Calculated properties

- Zr₂Ag₃PdSn₂ (Pn3̄m): HISS volume of the unit cell 303.7 Å³, number of atoms in the cell 16
- GaBAs₂ (P4̄m2): PBE unit cell volume 73.91 Å³, number of formula units Z 1
- Cm2MoO6 (P2/c): r2SCAN+U unit-cell volume (36 atoms) 482.4 Å³, volume per atom 13.40 Å³
- Y₃Ge₅Br (I4̄m2): r2SCAN+rVV10 cell volume (36 atoms) 787.0 Å³
- In₂BN₃ (P3m1): PET-OMat-S (machine-learned potential) unit-cell volume 152.6 Å³, number of atoms in the cell 12
- Al3BP4 (R3m): vdW-DF-cx cell volume V (hexagonal axes, 24 atoms) 448.6 Å³, volume per atom 18.69 Å³
- SrNiMn₂ (R3m): PBEsol (remark: not the ground state) unit cell volume (hexagonal axes, Z = 3) 233.8 Å³
- RuIr₃Si₈ (Cmmm): PET-OMat-S (machine-learned potential) conventional cell volume (24 atoms) 374.5 Å³
- Al₆P₄SbAs (C222): vdW-DF-C09 unit cell volume (24 atoms) 543.0 Å³
- Co₂MnSi (P4/mmm): r²SCAN volume of the conventional unit cell 43.80 Å³, number of atoms in the cell 4, volume per atom 10.95 Å³
- Li₂CuP (Fm3̄m): vdW-DF-cx unit cell volume (Z = 4) 199.3 Å³
- rock-salt HfN: LDA unit cell volume 89.03 Å³, number of formula units Z 4
- SmMn₂O₅ mullite: r2SCAN+U cell volume (Z = 4) 363.2 Å³
- Y₂STe₂ (R3m): rev-vdW-DF2 volume of the conventional unit cell (hexagonal axes, Z = 3) 463.8 Å³
- Sr₂PVO₆ (I4/mmm): PBE+U conventional cell volume 220.8 Å³, number of formula units Z 2, volume per atom 11.04 Å³
- Zr3SiC2 (P63/mmc): r²SCAN unit cell volume 182.6 Å³, number of atoms in the cell 12, volume per atom 15.22 Å³